Computed values

SrBe2As2 (strontium beryllium arsenide) (I4/mmm) by PBEsol (remark: without LO-TO splitting) -> top zone-centre optical mode 520 cm-1
SrZnB2O5 (C2) by r2SCAN (remark: without LO-TO splitting) -> top zone-centre optical mode 1364 cm-1
Cr2(CN2)3 (R-3c) by r2SCAN (remark: without LO-TO splitting) -> top zone-centre optical mode 2196 cm-1
Ir3Co2 intermetallic (Cmmm) by r2SCAN (remark: doubtful; without LO-TO splitting) -> top zone-centre optical mode 336 cm-1
Ti3NiN (titanium nickel nitride) (Cmcm) by PBEsol (remark: without LO-TO splitting) -> top zone-centre optical mode 595 cm-1
W3ReO12 (Cm) by PET-OMAD-S (machine-learned potential) (remark: without LO-TO splitting) -> top zone-centre optical mode 1003 cm-1
LaScGa2 intermetallic (P4/mmm), under uniaxial strain of -1% in the [001] direction by HISS (remark: without LO-TO splitting) -> top zone-centre optical mode 211 cm-1
HfSi3C4 (Amm2), on the lattice of TiSi3C4 by r2SCAN (remark: without LO-TO splitting) -> top zone-centre optical mode 918 cm-1
Y3InS6 (yttrium indium sulfide) (R3) by MACE-MPA-0 (machine-learned potential) (remark: without LO-TO splitting) -> top zone-centre optical mode 314 cm-1
MgHg2Se2Te (Imm2) by r2SCAN (remark: without LO-TO splitting) -> top zone-centre optical mode 278 cm-1
α-PbO (P4/nmm) by r2SCAN+rVV10 (remark: without LO-TO splitting) -> top zone-centre optical mode 421 cm-1
SrPtCuZn intermetallic (R3m), [1-100] axis strained by +2.4%, remaining dimensions unchanged by PET-OMat-S (machine-learned potential) (remark: without LO-TO splitting) -> top zone-centre optical mode 202 cm-1